Interstitial Ge in BeGeN2 (I-42d) was studied in r²SCAN with HSE06 band edges, where its (0/-1) acceptor level above the valence band equals 3.67 eV and its (0/-1) acceptor level below the conduction band equals 0.79 eV.
Within DD-RSH-CAM, a vacant Ba site in monoclinic Ba6S2SeTe3 (C2/m, No. 12) (site 8j at 0.25 0.33 0.73) is found to have a (+4/+2) transition level above the valence band of 0.12 eV, a (+4/+2) transition level below the conduction band of 2.75 eV, a (+2/0) transition level above the valence band of 0.90 eV, a (+2/0) transition level below the conduction band of 1.98 eV, a (0/-2) transition level above the valence band of 1.01 eV and a (0/-2) transition level below the conduction band of 1.87 eV.
Within HSE06, N on O's site in MgZn3O4 (Cm) (site 2a at 0.31 0 0.3) (remark: further charges may be stable) is found to have a (0/-1) acceptor level above the valence band of 1.64 eV and a (0/-1) acceptor level below the conduction band of 1.44 eV.
Within r²SCAN with HSE06 band edges, Al substituting for Mg in orthorhombic AsMgPSi (I2_12_12_1, No. 24) is found to have a (+1/0) donor level above the valence band of 1.85 eV and a (+1/0) donor level below the conduction band of 0.04 eV.
Within HSE06, an O self-interstitial in orthorhombic LiCl·H2O (Cmcm, No. 63) is found to have a (+2/+1) double donor level above the valence band of 0.46 eV, a (+2/+1) double donor level below the conduction band of 6.48 eV, a (+1/0) donor level above the valence band of 0.87 eV, a (+1/0) donor level below the conduction band of 6.07 eV, a (0/-2) transition level above the valence band of 3.19 eV and a (0/-2) transition level below the conduction band of 3.75 eV.
Within HSE06, a vacant S site in pyrite-type CdS2 is found to have a (0/-4) transition level above the valence band of 1.50 eV and a (0/-4) transition level below the conduction band of 0.70 eV.
Al on Ge's site in Mg6GeO8 (Fm-3m) was studied in HSE06 (remark: further charges may be stable), where its (0/-1) acceptor level above the valence band equals 1.02 eV and its (0/-1) acceptor level below the conduction band equals 5.16 eV.
Interstitial Ni in Pb2ZrTiO6 (R3m) was studied in r²SCAN with HSE06 band edges (remark: further charges may be stable), where its (+1/0) donor level above the valence band equals 3.15 eV and its (+1/0) donor level below the conduction band equals 0.73 eV.
Within HSE06, Se vacancy in Al4C2SeS (I-4) (remark: further charges may be stable) is found to have a (+2/+1) double donor level above the valence band of 1.32 eV, a (+2/+1) double donor level below the conduction band of 0.96 eV, a (+1/0) donor level above the valence band of 1.52 eV and a (+1/0) donor level below the conduction band of 0.77 eV.
Zr substituting for Y in M'-type yttrium orthotantalate was studied in r²SCAN with HSE06 band edges, where its (+1/0) donor level above the valence band equals 4.77 eV and its (+1/0) donor level below the conduction band equals 0.90 eV.
Mg substituting for Al in WZ aluminium arsenide was studied in r²SCAN with HSE06 band edges, where its (0/-1) acceptor level above the valence band equals 0.09 eV and its (0/-1) acceptor level below the conduction band equals 2.30 eV.
Mg on Al's site next to N on O's site in α-Al2O3 (R-3c) was studied in r2SCAN, where its (+3/+2) triple donor level above the valence band equals 0.14 eV, its (+2/+1) double donor level above the valence band equals 0.51 eV, its (+1/0) donor level above the valence band equals 0.57 eV and its (0/-1) acceptor level above the valence band equals 1.21 eV.
Within r²SCAN with HSE06 band edges, Sr on Ag's site in AgAlGe2O6 (C2/c) is found to have a (+1/-1) transition level above the valence band of 2.95 eV and a (+1/-1) transition level below the conduction band of 0.29 eV.
Within r²SCAN+rVV10 with HSE06 band edges, a Pt self-interstitial in orthorhombic F2OPt (Pca2_1, No. 29) (remark: further charges may be stable) is found to have a (+3/+2) triple donor level above the valence band of 0.46 eV and a (+3/+2) triple donor level below the conduction band of 1.96 eV.
Within HSE06, Mo substituting for vanadium in columbite-type magnesium metavanadate (Pbcn, No. 60) (remark: further charges may be stable) is found to have a (+1/0) donor level above the valence band of 2.36 eV and a (+1/0) donor level below the conduction band of 1.20 eV.
Within r²SCAN with HSE06 band edges, a H interstitial defect in tetragonal Al2B2F2O6Sn (I4_1/amd, No. 141) is found to have a (+1/-1) transition level above the valence band of 2.96 eV and a (+1/-1) transition level below the conduction band of 2.37 eV.
Within HSE06, Cl substituting for F in monoclinic F8Ge3 (P2_1/c, No. 14) (site 4e at 0.02 0.56 0.36) is found to have a (+2/0) transition level above the valence band of 1.70 eV, a (+2/0) transition level below the conduction band of 4.18 eV, a (0/-2) transition level above the valence band of 3.63 eV and a (0/-2) transition level below the conduction band of 2.25 eV.
Within DD-RSH-CAM, interstitial H in Ca3Ga2P4 (C2/c) is found to have a (+1/-1) transition level above the valence band of 0.64 eV and a (+1/-1) transition level below the conduction band of 1.19 eV.
N substituting for O in triclinic HfO8Ti3 (P-1, No. 2) (site 2i at 0.04 0.04 0.38) was studied in HSE06 (remark: further charges may be stable), where its (+3/-1) transition level above the valence band equals 1.78 eV and its (+3/-1) transition level below the conduction band equals 2.28 eV.
Within r²SCAN with HSE06 band edges, interstitial Sn in In4Sn3O12 (P1) (remark: further charges may be stable) is found to have a (+4/+3) transition level above the valence band of 2.60 eV, a (+4/+3) transition level below the conduction band of 0.14 eV, a (+3/+2) triple donor level above the valence band of 2.67 eV, a (+3/+2) triple donor level below the conduction band of 0.08 eV, a (+2/+1) double donor level above the valence band of 2.71 eV and a (+2/+1) double donor level below the conduction band of 0.04 eV.
A vacant O site in tetragonal C3A (Ca3Al2O6) (I4/mmm, No. 139) (site 8g at 0 0.5 0.08) was studied in HSE06, where its (-1/-2) double acceptor level above the valence band equals 4.07 eV and its (-1/-2) double acceptor level below the conduction band equals 0.13 eV.
Within DD-RSH-CAM, interstitial H in geikielite (MgTiO3) (R-3) is found to have a (+1/0) donor level above the valence band of 4.97 eV, a (+1/0) donor level below the conduction band of 1.81 eV, a (0/-1) acceptor level above the valence band of 5.69 eV and a (0/-1) acceptor level below the conduction band of 1.08 eV.
Within HSE06, N substituting for O adjacent to Al substituting for Y in C-type yttrium sesquioxide is found to have a (+4/+3) transition level above the valence band of 1.21 eV, a (+4/+3) transition level below the conduction band of 4.45 eV, a (+3/+2) triple donor level above the valence band of 1.86 eV, a (+3/+2) triple donor level below the conduction band of 3.80 eV, a (+2/0) transition level above the valence band of 2.30 eV and a (+2/0) transition level below the conduction band of 3.36 eV.
Within HSE06, interstitial O in MoO3 (Pna21) is found to have a (+2/+1) double donor level above the valence band of 1.21 eV, a (+2/+1) double donor level below the conduction band of 1.87 eV, a (+1/0) donor level above the valence band of 1.99 eV, a (+1/0) donor level below the conduction band of 1.08 eV, a (0/-2) transition level above the valence band of 2.36 eV and a (0/-2) transition level below the conduction band of 0.72 eV.